Task: estimate the DFT (PBEsol) result for L21 Pd2MnSb.
Answer: cell volume 258.1 Å³ and number of formula units Z 4

Q: What does r2SCAN meta-GGA give for GaScO3 [R3c]?
A: The cell volume (hexagonal axes, 30 atoms) is 317.9 Å³.

Q: What does DFT (PBEsol) give for NbAsP [C2/m]?
A: The cell volume is 198.6 Å³ and the number of atoms in the cell is 12.

Q: What does SCAN+rVV10 give for PdMgO3 [P6_322]?
A: The cell volume is 109.5 Å³, the number of atoms in the cell is 10 and the volume per atom is 10.95 Å³.

Task: estimate the r2SCAN meta-GGA result for Rh5Ba2As4 [Fmmm].
Answer: cell volume 885.3 Å³ and number of formula units Z 4

Task: estimate the SCAN result for ZrSnSr2O6 [Fm-3m].
Answer: cell volume (40 atoms) 551.5 Å³ and volume per atom 13.79 Å³

Task: estimate the r2SCAN meta-GGA result for Pb3TaTi2O9 [P-3m1].
Answer: cell volume (Z = 1) 189.9 Å³ and volume per atom 12.66 Å³

Q: What does HSE06 hybrid DFT give for AlCd2AgS4 [I-42m]?
A: The cell volume (Z = 2) is 375.2 Å³.

Task: estimate the r2SCAN+rVV10 result for Sc3GeTe2 [Fddd].
Answer: cell volume (96 atoms) 2282 Å³ and volume per atom 23.77 Å³

Q: What does r2SCAN meta-GGA give for Rh7Ag24GdF48 [P-1]?
A: The cell volume is 1118 Å³ and the number of atoms in the cell is 80.

Task: estimate the r2SCAN meta-GGA result for GaAgTeSe [I2_12_12_1].
Answer: cell volume 443.0 Å³ and number of atoms in the cell 16

Q: What does revPBE+D3 give for Co3YB2 [P6/mmm]?
A: The cell volume is 62.88 Å³ and the number of formula units Z is 1.

Task: estimate the r2SCAN meta-GGA result for Sn2CoCa [Cmcm].
Answer: cell volume (Z = 4) 340.3 Å³ and volume per atom 21.27 Å³

Q: What does HSE06 hybrid DFT give for BaSrBi2O6 [Cm]?
A: The cell volume is 319.4 Å³ and the number of formula units Z is 2.

Task: estimate the r2SCAN meta-GGA result for ZnV [P2_1/m].
Answer: cell volume 165.7 Å³, number of formula units Z 6 and volume per atom 13.81 Å³

Q: What does CHGNet 0.3.0+D3(BJ) (machine-learned potential) give for KLa2FeO6 [R-3]?
A: The cell volume (hexagonal axes) is 434.7 Å³ and the number of atoms in the cell is 30.

Task: estimate the r2SCAN+U result for Fe2O5P [Pnma].
Answer: cell volume 358.4 Å³ and number of formula units Z 4

Q: What does r2SCAN meta-GGA give for TaN [P6_3/mmc]?
A: The cell volume is 43.18 Å³ and the number of atoms in the cell is 4.

Task: estimate the HSEsol result for BiSeI [Pnma].
Answer: cell volume 388.7 Å³ and number of atoms in the cell 12

Q: What does PET-OMat-S (machine-learned potential) give for Hf2SrBaO6 [Fm-3m]?
A: The cell volume is 580.3 Å³, the number of atoms in the cell is 40 and the volume per atom is 14.51 Å³.

Task: estimate the r2SCAN meta-GGA result for Mn6KO12 [I4/m].
Answer: cell volume 822.3 Å³ and number of formula units Z 4

Task: estimate the r2SCAN+rVV10 result for Ba2Si5N8 [Pmn2_1].
Answer: cell volume 375.9 Å³, number of formula units Z 2 and volume per atom 12.53 Å³

Task: estimate the DFT (PBEsol) result for cubic perovskite CsHgF3 [Pm-3m].
Answer: cell volume (Z = 1) 95.80 Å³ and volume per atom 19.16 Å³

Task: estimate the DFT (PBEsol) result for In2CdCs4Cl12 [R-3m].
Answer: cell volume (hexagonal axes, 57 atoms) 1658 Å³

Q: What does B3LYP give for chalcopyrite AlAgS2?
A: The cell volume (16 atoms) is 357.1 Å³.

Task: estimate the DFT (PBEsol) result for Bi2AlScO6 [Cm].
Answer: cell volume 261.5 Å³ and number of atoms in the cell 20

Task: estimate the GFN1-xTB (tight binding) result for Ti4C5 [I4/m].
Answer: cell volume 190.0 Å³ and number of formula units Z 2

Task: estimate the r2SCAN+rVV10 result for AgCaTlTe2 [I-4m2].
Answer: cell volume (10 atoms) 324.8 Å³

Q: What does DFT (PBEsol) give for Ta3Ni [P4/mmm]?
A: The cell volume (4 atoms) is 63.64 Å³.

Q: What does r2SCAN+rVV10 give for HfCa2O4 [Pbam]?
A: The cell volume is 181.3 Å³, the number of atoms in the cell is 14 and the volume per atom is 12.95 Å³.

Task: estimate the DFT (PBE) result for Ni6Nd3Si2 [Im-3m].
Answer: cell volume (Z = 4) 711.9 Å³ and volume per atom 16.18 Å³

Q: What does r2SCAN meta-GGA give for WTiSi [P-62m]?
A: The cell volume (9 atoms) is 134.9 Å³ and the volume per atom is 14.99 Å³.